Calculated properties

Q: What does DFT-r2SCAN give for Sr4Ta2S9 in P321?
A: The magnetic moment is 0.00 μB/formula unit.

Q: What does revPBE+D3 give for C15 LaRu2 in Fd-3m?
A: The total spin moment is 0.00 μB per formula unit.

Task: estimate the DFT-r2SCAN result for CaMn4C4 in I4/m.
Answer: total spin moment 0.00 μB/formula unit

Q: What does OFR2 give for Fe2Pt5Ni2Si in P4/mmm (remark: another spin order may be lower)?
A: The total magnetic moment is 8.72 μB/formula unit.

Q: What does r2SCAN+rVV10 give for Ag3Sn5Bi2 in P4/mmm?
A: The total magnetic moment is 0.00 μB/formula unit.

Q: What does DFT-r2SCAN give for Zn3S4 in C2/c?
A: The net magnetic moment is 0.00 μB per formula unit.

Task: estimate the DFT-r2SCAN result for zincblende MgTe.
Answer: net magnetic moment 0.00 μB per formula unit

Task: estimate the DFT-r2SCAN result for Y2Ga2AlSi in P-6m2.
Answer: magnetic moment per formula unit 0.00 μB

Q: What does DFT-r2SCAN give for Ra3Ir2O9 in R-3c?
A: The magnetic moment is 0.00 μB per formula unit.

Task: estimate the DFT-r2SCAN result for NaFe4N4 in P1.
Answer: total magnetic moment 0.00 μB per formula unit

Q: What does PBEsol+U give for CuZn2As2O8 in P-1 (remark: other calculations of this phase find no net moment)?
A: The magnetic moment per formula unit is 1.00 μB.

Q: What does r2SCAN+rVV10 give for La8GeSb5 in I-4?
A: The total spin moment is 0.00 μB/formula unit.

Q: What does DFT-PBE give for Ir2Be in I4/mmm?
A: The total spin moment is 0.00 μB per formula unit.

Task: estimate the r2SCAN+U result for CuPdO2 in I4_122.
Answer: magnetic moment per formula unit 0.00 μB

Q: What does r2SCAN+rVV10 give for Na3BiNp2Se6 in C2/m?
A: The total magnetic moment is 0.00 μB/formula unit.

Q: What does DFT-r2SCAN give for Ca2Ga2As in P-3m1?
A: The magnetic moment per formula unit is 0.00 μB.

Q: What does DFT-r2SCAN give for AgCd in R-3?
A: The net moment per formula unit is 0.00 μB.

Q: What does DFT-r2SCAN give for NiTe2 in Pnma?
A: The net moment per formula unit is 0.00 μB.

Task: estimate the r2SCAN+rVV10 result for AgZn2GaS4 in I-4.
Answer: total magnetic moment per formula unit 0.00 μB

Q: What does r2SCAN+U+rVV10 give for Co5CrO12 in P-1?
A: The total magnetic moment is 0.00 μB per formula unit.

Q: What does DFT-HSE06 give for Na5SiAs3 in P2_1/c?
A: The magnetic moment per formula unit is 0.00 μB.

Task: estimate the DFT-PBEsol result for FeSe in P6_3/mmc (remark: other calculations of this phase find no net moment).
Answer: total spin moment 1.80 μB per formula unit

Task: estimate the DFT-HSE06 result for FeOCl-type TiOCl.
Answer: total magnetic moment 0.00 μB/formula unit

Q: What does r2SCAN+U+rVV10 give for Cs2Co3Cl8 in Cmmm?
A: The magnetic moment is 0.00 μB per formula unit.

Task: estimate the r2SCAN+rVV10 result for CsZnFeTe3 in Pmm2.
Answer: net moment 0.00 μB/formula unit

Task: estimate the DFT-r2SCAN result for Tm2Ni3In5 in Cmc2_1 (remark: 4f moments left out).
Answer: total magnetic moment per formula unit 0.00 μB

Task: estimate the DFT-r2SCAN result for Sr3CdO4 in Cmmm.
Answer: total spin moment per formula unit 0.00 μB

Task: estimate the DFT-r2SCAN result for LiCaSi2 in Pnma.
Answer: total magnetic moment 0.00 μB per formula unit

Q: What does r2SCAN+rVV10 give for Rb2ZrAs2 in Ibam?
A: The magnetic moment is 0.00 μB per formula unit.

Task: estimate the PBE+U result for GdCoSb in Pnma (remark: another spin order may be lower).
Answer: magnetic moment per formula unit 6.30 μB

Q: What does DFT-r2SCAN give for Zn2NBr in Pna2_1?
A: The total magnetization per formula unit is 0.00 Bohr magnetons.

Q: What does DFT-PBE give for CoBe4Si in F-43m?
A: The magnetic moment is 0.00 μB per formula unit.